{"compound": "monoclinic HfAu₄", "space_group": "P2₁/m", "method": "PBEsol, harmonic", "average force constant of the Au atoms from DFT-PBEsol [N/m]": 120}
{"compound": "TbAuSi", "space_group": "P63mc", "method": "PBEsol, harmonic", "average force constant of the Au atoms from DFT-PBEsol [N/m]": 117}